ordered Cd0.8Zn0.2Se (#166) was studied in MACE-MPA-0 (machine-learned potential), where its cell volume (hexagonal axes) equals 683.0 Å³ and its number of atoms in the cell equals 30.

Within r²SCAN, CaSnO3 (#148) is found to have a volume of the unit cell (hexagonal axes) of 401.1 Å³, a number of atoms in the cell of 30 and a volume per atom of 13.37 Å³.